Calculated properties

Cu1 Pd1 Sr1 Zn1 (R3m); r2SCAN; electronic density of states at the Fermi level N(EF): 0.39 per eV per atom
Ni(111)/MnP-type PdSi(011) interface; r²SCAN+rVV10; equilibrium interfacial distance d0: 1.62 Å
CsNaOsO4 (I-4); HSE06; formation energy from the elements: -1.26 eV/atom
Al2 Mn1 Sn1 (P4/nmm); r2SCAN; ρ: 5.22 g/cm^3; E_compound − E_competing phases: 60 meV atom⁻¹; E_coh: 3.56 eV/atom; density of states at the Fermi level: 0.36 per eV per atom
B4 Cr1 V1 (Immm); r2SCAN; V 3d partial density of states at the Fermi level per eV per V atom: 1.19; Cr 3d partial density of states at the Fermi level per eV per Cr atom: 0.84; B 2p partial density of states at the Fermi level per eV per B atom: 0.084
Cu2 S3 Si1 (Cmc21), P_{Si}, in the growth limit that most favours this defect; r²SCAN with HSE06 band edges; formation energy (EF = Eg/2): 1.88 eV
Co16 Si7 Ti6(111) slab (Fm-3m), top layer Co, then 3 Si, Co, 3 Co, 3 Ti, 3 Co and CoSi4; r2SCAN; work function: 4.23 eV
Ga1 In1 Mg1 Se4 (I-4); r²SCAN+rVV10; in-plane (ab) hole effective mass: 0.90 m_e; effective hole mass along the crystallographic c axis: 1.0 m_e
Ag3Cu3P2S8 (P1), interstitial S; r²SCAN with HSE06 band edges; (0/2-) charge transition level above the VBM: 1.90 eV; (0/2-) charge transition level below the CBM: 0.44 eV
cesium silver antimony chloride double perovskite (Fm-3m); r²SCAN+rVV10; formation energy relative to the convex hull: 0.0 meV atom⁻¹; E_coh: 3.13 eV/atom; ρ: 3.93 g/cm^3; E_form (SOC): -1.581 eV/atom
Al1 N1 O1 Zn1 (Pca21); HSE06; calculated band gap: 3.64 eV
Fe1 Hf1 Ti1 (Imma); r²SCAN+SOC; orbital magnetic moment of iron with spins along the b axis: 0.042 Bohr magnetons
erbium niobate (ErNbO4) (C2/c); r²SCAN shifted to the HSE06 gap; refractive index nb at 589 nm: 2.09; principal refractive index at 589 nm (axis close to the bc-plane normal): 2.13; n at 589 nm along the indicatrix axis 8° from the crystallographic c axis: 2.22
Si6 Ta1 Ti2 (C222); PET-OMat-S (machine-learned potential); formation energy from the elements: -0.51 eV/atom
Ga12 Sc3 Ti1 (P4/mmm); r2SCAN; electric field gradient Vzz at Ti: -1.10 ×10²¹ V/m²; η of the EFG at Ti: 0.00; abs(CQ) for Ti: 6.56 MHz; highest-frequency Ti NQR line: 1.41 MHz
Au3Cu2 (C2/m); HSE06 (remark: doubtful: it includes the strain energy of another functional's geometry); formation energy from the elements: -0.05 eV/atom
C7 Ge2 Sn3 (P3m1); HSE06; average DOS within approximately ±0.4 eV of the Fermi level: 0.033 states/eV per atom
Ni4 Ru1 V1 (Cmcm); r2SCAN; ρλ product along the least favorable axis: 14.5 ×10⁻¹⁶ Ω m²
Hg1 Pb5 Se3 Te3 (P3m1); PET-MAD-S 1.6 (machine-learned potential); frequency of the lowest Γ-point optical mode (negative values denote imaginary frequencies): 19.94 cm⁻¹
SrGe(BO3)2 (R-3); r2SCAN; dNN(B–O): 1.38 Å; dNN(Ge–O): 1.89 Å; dNN(Sr–O): 2.53 Å
Ag2 Br6 Tc1 (R-3), 2D form, 1-layer; r²SCAN+rVV10; energy of cleavage: 0.28 J m-2
Au8 Sn1 (I4/mmm); r2SCAN; calculated band gap: 0.00 eV
Ag1 Br6 In1 Na2 (R3); r²SCAN+SOC; r2SCAN Eg w/ SOC: 1.88 eV
Cd5SeTe4 (R3m), -2% biaxial strain in the (0001) plane; HSE06; lattice parameter along the a axis: 4.492 Å; unit-cell edge length c: 57.00 Å; ρ: 5.759 g/cm^3; average nearest-neighbor distance ⟨dNN⟩: 2.763 Å; shortest center-to-vertex distance in the Te coordination polyhedron: 2.800 Å; maximum distance from Te to its first-shell neighbors: 2.839 Å
Co30 P19 Tm6 (P-6); r2SCAN; formation energy from the elements: -0.79 eV/atom
MoN2F4 (P-1), at 2 GPa; r²SCAN+rVV10; maximum distance from N to its first-shell neighbors: 1.093 Å; (V − V0)/V0: -10.50 %
Au1 Ga1 Te1 (P21/c); HSE06; calculated band gap: 0.55 eV
samarium borate (SmBO3) (P-1), (010) slab, top layer O, then O and Sm, from the bulk band edges; r2SCAN (remark: 4f levels left out); surface electron affinity: 0.36 eV
Cu3 O18 Se6 Tl2 (P-1); r²SCAN+U; average net Bader charge per Tl atom: 1.72 e; average net Bader charge per Cu atom: 1.28 e; average net Bader charge per Se atom: 2.07 e; average net Bader charge per O atom: -1.10 e
film of cubic PbS(100) on SiC(110) (F-43m); r²SCAN+rVV10 with HSE06 band edges; valence band offset (PbS relative to SiC): 1.01 eV; conduction band offset (PbS relative to SiC): -0.774 eV
C28H34CuN4O6 (P-1); r²SCAN+rVV10; formation energy relative to the convex hull: 166 meV atom⁻¹; E_coh: 4.82 eV/atom; ρ: 1.46 g/cm^3
La1 Lu1 O6 Y2 (Pm), +1% [100] uniaxial strain; PBEsol (remark: without LO-TO splitting); highest phonon wavenumber at q = 0 (without LO–TO splitting): 576 cm⁻¹